[DFT-PBEsol] KNaAg2C4N4 [P2/m]: shortest distance from Ag to its first shell of neighbours = 2.005 Å, longest distance from Ag to its first shell of neighbours = 2.011 Å